DFT results

NiPdPt₂O₆ [Cmmm] by r2SCAN+U -> density of states effective mass for electrons 4.4 m_e, NC (300 K) 2.3e+20 cm^-3, splitting between the lowest CB and the next like-spin CB 0.02 eV, hole effective mass mp* 1.5 m_e, DOS effective mass m*_DOS (holes) 5.1 m_e, valence-band effective DOS at room temperature 2.9e+20 cm^-3
Cs2P2SO5 [Imm2] by r²SCAN (remark: doubtful) -> harmonic mean of the directional hole effective masses 2.504 m_e
Fe₆Zn (10-17) surface [R-3m] by r²SCAN -> E_surf 2.3 J m-2
MoIr4Cu3Al4 [C2], (100) surface, 4.1 Å film by HSE06 -> WF 4.6 eV
KSmS₂ [R-3m], T = 600 K by r2SCAN+rVV10 -> median phonon MFP for thermal transport 11 nm, median group velocity vg of the heat carriers 2.3 km s⁻¹, κ-weighted median phonon relaxation time 4.7 ps
Pd₂SnBi [Pmmn] by r²SCAN -> stiffness matrix element C11 126 GPa, stiffness matrix element C12 95.5 GPa, stiffness matrix element C13 96.0 GPa, stiffness matrix element C22 140 GPa, stiffness matrix element C23 96.1 GPa, stiffness matrix element C33 121 GPa
DyNi₄Cd [F-43m] by r²SCAN -> stiffness matrix element C11 224 GPa, stiffness matrix element C12 110 GPa, stiffness matrix element C44 77.5 GPa
Rb₂NaCoH₆ [P-3m1] by SevenNet-0 (machine-learned potential) -> bulk modulus B0 11 GPa
V3WMo3 [P21/m] by r²SCAN -> W–Mo nearest-neighbor distance 2.62 Å, V–Mo nearest-neighbor distance 2.63 Å, V–W nearest-neighbor distance 2.63 Å
VMn₃ [Pm-3m] by LDA -> N(E) within ~0.2 eV of EF 1.514 states/eV per atom, mean magnitude of the group velocity on the Fermi surface 3.581 10⁵ m/s
BaCu(PO₄)Cl [P2₁2₁2₁] by r2SCAN+U -> largest sphere-integrated spin magnetic moment 0.72 Bohr magnetons, splitting between spin-up and spin-down bands averaged over the top 1 eV of filled states 0.008 eV, mean spin splitting ⟨ΔEs⟩ of the empty bands (lowest 1 eV) 0.003 eV, energy change from the most favourable altermagnetic order to the most favourable competing order 0.4 meV per magnetic atom
Mg₇In₈MoF₄₀ [P-1] by r²SCAN -> volume 13 Å^3/atom